Calculated properties

amorphous Ti50Cu29B21 / r²SCAN (remark: a learned potential made the glass; this method failed its lab check) / total thermal conductivity λ at T = 100 K 1.72 W/m-K / total thermal conductivity λ at T = 150 K 2.46 W/m-K / total thermal conductivity λ at T = 200 K 3.15 W/m-K / total thermal conductivity λ at T = 250 K 3.81 W/m-K / total thermal conductivity λ at T = 400 K 5.75 W/m-K / total thermal conductivity λ at T = 500 K 7.04 W/m-K
amorphous Zr67W21Si12 / r²SCAN (remark: a learned potential made the glass; this method failed its lab check) / total thermal conductivity λ at T = 100 K 1.95 W/m-K / total thermal conductivity λ at T = 150 K 2.77 W/m-K / total thermal conductivity λ at T = 200 K 3.55 W/m-K / total thermal conductivity λ at T = 250 K 4.31 W/m-K / total thermal conductivity λ at T = 400 K 6.61 W/m-K / total thermal conductivity λ at T = 500 K 8.16 W/m-K
Ca–Ti–La metallic glass (64 at.% Ca, 26 at.% Ti and 10 at.% La) / r²SCAN (remark: a learned potential made the glass; the alloy has partly unmixed; this method failed its lab check) / total thermal conductivity λ at T = 600 K 10.1 W/m-K
W–Zr–B metallic glass (51 at.% W, 13 at.% Zr and 36 at.% B) / r²SCAN (remark: a learned potential made the glass; this method failed its lab check) / total thermal conductivity λ at T = 600 K 8.17 W/m-K
a-Ni–Cu–Si–P (45 at.% Ni, 14 at.% Cu, 18 at.% Si and 23 at.% P) / r²SCAN (remark: a learned potential made the glass; this method failed its lab check) / total thermal conductivity λ at T = 600 K 8.68 W/m-K
amorphous Mo79W21 / r²SCAN (remark: a learned potential made the glass; some cells are partly ordered; this method failed its lab check) / total thermal conductivity λ at T = 100 K 2.96 W/m-K / total thermal conductivity λ at T = 150 K 4.25 W/m-K / total thermal conductivity λ at T = 200 K 5.50 W/m-K / total thermal conductivity λ at T = 250 K 6.72 W/m-K / total thermal conductivity λ at T = 400 K 10.4 W/m-K / total thermal conductivity λ at T = 500 K 12.8 W/m-K
amorphous Ti30Cu20Ni20Nb15Zr15 / r²SCAN (remark: a learned potential made the glass; this method failed its lab check) / total thermal conductivity λ at T = 600 K 9.51 W/m-K